DFT results

With r2SCAN with HSE06 band edges, we obtain for O-site C in monoclinic LiTa₃O₈ (C2/c) (site 8f at 0.12 0.2 0.6) (remark: further charges may be stable) a (2+/4+) level relative to the valence band maximum of 2.84 eV, a (2+/4+) level's depth below the conduction band minimum of 2.10 eV, a (2-/2+) level relative to the valence band maximum of 3.13 eV and a (2-/2+) level's depth below the conduction band minimum of 1.81 eV.
Calculations on F on S's site in HfS2 (P63/mmc) with HSE06 yield a (0/1+) level relative to the valence band maximum of 1.85 eV and a (0/1+) level's depth below the conduction band minimum of 0.03 eV.
With HSE06, we obtain for O-site F in trigonal Ca₃Al₃NbSi₂O₁₄ (P321) (site 2d at 1/3 2/3 0.78) (remark: further charges may be stable) a (0/1+) level relative to the valence band maximum of 4.74 eV and a (0/1+) level's depth below the conduction band minimum of 0.85 eV.
Calculations on O-site Cl in tetragonal K₂UO₄ (I4/mmm) (site 4e at 0 0 0.15) with r2SCAN with HSE06 band edges (remark: further charges may be stable) yield a (0/1+) level relative to the valence band maximum of 2.40 eV and a (0/1+) level's depth below the conduction band minimum of 1.52 eV.